DFT results

[r2SCAN+rVV10] α-As2Te3 (space group C2/m, No. 12), self-trapped electron (remark: no self-trapped carrier was found): trapping energy = 0.00 eV
[r²SCAN] scheelite-type DyNbO4, self-trapped hole: trapping energy = 0.39 eV, level above valence band = 1.42 eV, distortion energy = 1.03 eV, hopping barrier = 0.11 eV